First-principles data

At the DFT-HSE06 level, InSbTe3 (P3m1, no. 156) shows a calculated E_gap of 0.00 eV.

According to DFT-r2SCAN, La7CoI12 (P-1, no. 2) has a formation energy from the elements of -1.52 eV/atom.

At the GLLB-SC level, CaCdHg6S8 (P-42m, no. 111) shows a directional harmonic mean hole mass ⟨1/mh*⟩⁻¹ of 0.272 m_e.

According to SevenNet-0 (machine-learned potential), Zr3V (Fm-3m, no. 225) has a formation energy from the elements of 0.20 eV/atom.